DFT results

orthorhombic AuCuGe2 (Pmn21, No. 31) was studied in DFT (PBE), where its unit cell volume equals 147.1 Å³ and its number of atoms in the cell equals 8.
SrB2C2 (I4/mcm) was studied in PET-OMAD-S (machine-learned potential), where its unit cell volume (Z = 4) equals 231.8 Å³.
TiTa (Cmmm) was studied in PET-OMat-S (machine-learned potential), where its unit cell volume (20 atoms) equals 353.4 Å³ and its volume per atom equals 17.67 Å³.
rhombohedral ZrScPSe (R3m, No. 160) was studied in LAK, where its unit cell volume (hexagonal axes, Z = 3) equals 243.6 Å³.
tetragonal AlKF4 (I-4m2, No. 119) was studied in DFT (PBE), where its unit cell volume (Z = 2) equals 201.4 Å³.
Ga3AlN4 (I-42m) was studied in r2SCAN meta-GGA, where its unit cell volume equals 178.1 Å³ and its number of formula units Z equals 2.
monoclinic Ga3Al3Zn2Ti4 (Cm, No. 8) was studied in PET-OMAD-S (machine-learned potential), where its unit cell volume equals 362.3 Å³, its number of atoms in the cell equals 24 and its volume per atom equals 15.09 Å³.
hexagonal YKO2 (P63/mmc, No. 194) was studied in DFT (PBEsol), where its unit cell volume equals 125.7 Å³ and its number of formula units Z equals 2.